crystal  space group  method  nearest neighbours (S–O) [Å]  nearest neighbours (Ti–O) [Å]
monoclinic TiO(SO4)  C2/c  r2SCAN  1.45  1.77